Computed values

At the PET-OMat-S (machine-learned potential) level, Cs2Sn2Cl3Br3 in P4mm shows a volume of the unit cell of 387.0 Å³ and a number of formula units Z of 1.